Calculated properties

compound, space group, method, result, measured
Cr3MnLi2O8, C2/m, r2SCAN+U, hull distance 12 meV per atom; DOS at E_F 0.07 per eV per atom; bare linear specific-heat coefficient γ_b 2.2 mJ/(mol K²); crystallographic density D_x 4.26 g/cm3, -
Sn2Ga5, C2/m, DFT (r2SCAN), hull distance 114 meV per atom; E_coh 2.85 eV/atom; DOS at E_F 0.37 per eV per atom; bare linear specific-heat coefficient γ_b 6.09 mJ/(mol K²); crystallographic density D_x 6.39 g/cm3; formation energy per atom including spin-orbit coupling 0.116 eV/atom, -
PtYSi3, P2/m, DFT (r2SCAN), hull distance 21 meV per atom; E_coh 5.58 eV/atom; DOS at E_F 0.20 per eV per atom; bare linear specific-heat coefficient γ_b 2.40 mJ/(mol K²); crystallographic density D_x 6.82 g/cm3; formation energy per atom including spin-orbit coupling -0.814 eV/atom, -
Ga2CuNi, Pnma, DFT (r2SCAN), hull distance 106 meV per atom; E_coh 3.76 eV/atom; DOS at E_F 0.27 per eV per atom; bare linear specific-heat coefficient γ_b 2.56 mJ/(mol K²); crystallographic density D_x 8.35 g/cm3, -
Sn7Rh12Sr2, P-6, DFT (r2SCAN), hull distance 36 meV per atom; E_coh 4.83 eV/atom; DOS at E_F 0.61 per eV per atom; bare linear specific-heat coefficient γ_b 30.2 mJ/(mol K²); crystallographic density D_x 9.55 g/cm3; formation energy per atom including spin-orbit coupling -0.464 eV/atom, -
Al4InPd5, P4/mmm, DFT (r2SCAN), hull distance 25 meV per atom; E_coh 4.56 eV/atom; DOS at E_F 0.29 per eV per atom; bare linear specific-heat coefficient γ_b 6.9 mJ/(mol K²); crystallographic density D_x 8.44 g/cm3, -
Rh4Sc3As4, Immm, DFT (r2SCAN), hull distance 47 meV per atom; E_coh 5.18 eV/atom; DOS at E_F 0.39 per eV per atom; bare linear specific-heat coefficient γ_b 10.1 mJ/(mol K²); crystallographic density D_x 7.77 g/cm3, -
Pt7Ca4Ge6, Im-3m, DFT (r2SCAN), hull distance 0.0 meV per atom; E_coh 5.09 eV/atom; DOS at E_F 0.40 per eV per atom; bare linear specific-heat coefficient γ_b 15.8 mJ/(mol K²); crystallographic density D_x 10.68 g/cm3; formation energy per atom including spin-orbit coupling -0.870 eV/atom, -
Hf2TiPdN, P4/mmm, DFT (r2SCAN), hull distance 104 meV per atom; E_coh 6.32 eV/atom; DOS at E_F 0.41 per eV per atom; bare linear specific-heat coefficient γ_b 4.80 mJ/(mol K²); crystallographic density D_x 11.11 g/cm3; formation energy per atom including spin-orbit coupling -1.058 eV/atom, -
Mg9Sc2Y, R-3m, DFT (r2SCAN), hull distance 56 meV per atom; E_coh 2.30 eV/atom; DOS at E_F 0.77 per eV per atom; bare linear specific-heat coefficient γ_b 21.7 mJ/(mol K²); crystallographic density D_x 2.28 g/cm3, -
ZrTaRh2, Amm2, DFT (r2SCAN), hull distance 61 meV per atom; E_coh 6.78 eV/atom; DOS at E_F 0.70 per eV per atom; bare linear specific-heat coefficient γ_b 6.64 mJ/(mol K²); crystallographic density D_x 11.66 g/cm3; formation energy per atom including spin-orbit coupling -0.654 eV/atom, -
Al2Pd4ZrY, P-6m2, DFT (r2SCAN), hull distance 9 meV per atom; E_coh 5.07 eV/atom; DOS at E_F 0.62 per eV per atom; bare linear specific-heat coefficient γ_b 11.68 mJ/(mol K²); crystallographic density D_x 7.65 g/cm3, -
AgRuBa6, P-31c, DFT (r2SCAN), hull distance 84 meV per atom; E_coh 2.66 eV/atom; DOS at E_F 0.67 per eV per atom; bare linear specific-heat coefficient γ_b 12.64 mJ/(mol K²); crystallographic density D_x 4.23 g/cm3, -
Al3RuLa2, P6_3/mmc, DFT (r2SCAN), hull distance 0.0 meV per atom; E_coh 4.73 eV/atom; DOS at E_F 0.29 per eV per atom; bare linear specific-heat coefficient γ_b 4.08 mJ/(mol K²); crystallographic density D_x 6.02 g/cm3, -
MgCu6In, Amm2, DFT (r2SCAN), hull distance 69 meV per atom; E_coh 3.46 eV/atom; DOS at E_F 0.31 per eV per atom; bare linear specific-heat coefficient γ_b 5.92 mJ/(mol K²); crystallographic density D_x 8.05 g/cm3, -
GaHf4N2, Cmcm, DFT (r2SCAN), hull distance 51 meV per atom; E_coh 6.71 eV/atom; DOS at E_F 0.31 per eV per atom; bare linear specific-heat coefficient γ_b 5.18 mJ/(mol K²); crystallographic density D_x 12.89 g/cm3; formation energy per atom including spin-orbit coupling -1.304 eV/atom, -
La3C2, P-3m1, r2SCAN+rVV10, hull distance 61 meV per atom; E_coh 5.81 eV/atom; DOS at E_F 0.39 per eV per atom; bare linear specific-heat coefficient γ_b 4.60 mJ/(mol K²); crystallographic density D_x 5.77 g/cm3, -
AlIn3Sr2, Cm, DFT (r2SCAN), hull distance 21 meV per atom; E_coh 2.92 eV/atom; DOS at E_F 0.26 per eV per atom; bare linear specific-heat coefficient γ_b 3.66 mJ/(mol K²); crystallographic density D_x 5.29 g/cm3, -
InCdBa4, P4/mmm, DFT (r2SCAN), hull distance 14 meV per atom; E_coh 2.28 eV/atom; DOS at E_F 0.63 per eV per atom; bare linear specific-heat coefficient γ_b 8.88 mJ/(mol K²); crystallographic density D_x 4.48 g/cm3, -
Ag11Sb3, Amm2, DFT (r2SCAN), hull distance 39 meV per atom; E_coh 2.76 eV/atom; DOS at E_F 0.18 per eV per atom; bare linear specific-heat coefficient γ_b 5.7 mJ/(mol K²); crystallographic density D_x 9.65 g/cm3; formation energy per atom including spin-orbit coupling 0.041 eV/atom, -
AlZr3, I4/mmm, DFT (r2SCAN), hull distance 34 meV per atom; E_coh 5.44 eV/atom; DOS at E_F 0.94 per eV per atom; bare linear specific-heat coefficient γ_b 8.84 mJ/(mol K²); crystallographic density D_x 5.89 g/cm3, AlZr3 (Pm-3m): density 5.971 g/cm³ (X-ray density)
CrMn2ZnO6, P1, r2SCAN+U, hull distance 57 meV per atom; DOS at E_F 0.07 per eV per atom; bare linear specific-heat coefficient γ_b 1.6 mJ/(mol K²); crystallographic density D_x 5.42 g/cm3, -
Ga3MgBa2, Cm, DFT (r2SCAN), hull distance 56 meV per atom; E_coh 2.80 eV/atom; DOS at E_F 0.55 per eV per atom; bare linear specific-heat coefficient γ_b 7.80 mJ/(mol K²); crystallographic density D_x 5.08 g/cm3, -
Cu4Pd3Ti4, Immm, DFT (r2SCAN), hull distance 53 meV per atom; E_coh 4.58 eV/atom; DOS at E_F 0.63 per eV per atom; bare linear specific-heat coefficient γ_b 16.2 mJ/(mol K²); crystallographic density D_x 8.17 g/cm3, -